Calculated properties

Compound & Space group & Method & Result \\
\hline
La2FeCoO6 & P-1 & PET-OMat-S (machine-learned potential) & cell volume V 117.9 Å³; number of atoms in the cell 10 \\
Ge4Te3Se & Pm & r2SCAN+rVV10 & cell volume V 217.7 Å³; number of formula units Z 1 \\
iron(III) sulfide (Fe2S3) & R-3c & LDA & cell volume V (hexagonal axes, 30 atoms) 386.5 Å³; volume per atom 12.88 Å³ \\
cadmium thiogermanate (Cd4GeS6) & Cc & PET-OMat-S+D3(BJ) (machine-learned potential) & cell volume V (44 atoms) 1025 Å³ \\